According to r²SCAN, ordered Cd0.25Zn0.75Te0.25S0.75 in No. 38 has a volume of 23.1 Å³ per atom.

According to BEEF-vdW, Zn3In2O6 in R3m has a volume of 13.5 Å³ per atom.